r2SCAN run on Al5Si (space group Cmmm) finished: n(Al 3p) per atom summed over filled states = 2.0, mean energy of the filled aluminum 3p states measured from the Fermi level = -4.84 eV, n(Si 3p) per atom summed over filled states = 2.7, mean energy of the filled silicon 3p states measured from the Fermi level = -4.44 eV
r2SCAN run on AgLa3Sn (space group C2/m) finished: n(La 5d) per atom summed over filled states = 2.2, mean energy of the filled lanthanum 5d states measured from the Fermi level = -1.41 eV, n(La 4f) per atom summed over filled states = 0.1, mean energy of the filled lanthanum 4f states measured from the Fermi level = -1.09 eV, n(Ag 4d) per atom summed over filled states = 9.7, mean energy of the filled silver 4d states measured from the Fermi level = -5.09 eV
r2SCAN run on LaMg3Co (space group P21/m) finished: average net Bader charge per La atom = 0.86 e, average net Bader charge per Mg atom = 0.68 e, average net Bader charge per Co atom = -2.88 e
r2SCAN with HSE06 band edges run on AgAuBa4O6 (space group Cmcm), Sr substituting for Ag (SrAg) finished: unpaired-spin count for q = +1 = 0.00, unpaired-spin count for q = 0 = 1, unpaired-spin count for q = -1 = 0.00
HSE06 run on BaLa2S4 (space group Pnma) finished: computed band gap = 2.7 eV
r2SCAN run on Ga4Ge2Sc3 (space group P-62m) finished: (ρλ)_max (worst transport axis) = 33.9 ×10⁻¹⁶ Ω m²
MACE-MPA-0 (machine-learned potential) run on Al3BInP5 (space group Cm) finished: formation energy = -0.3 eV per atom
vdW-DF-C09 run on CaLaAgCu (space group F-43m) finished: density of states N(E) averaged over approximately EF ± 0.2 eV = 0.698 states/eV per atom, average Fermi velocity = 4.299 10⁵ m/s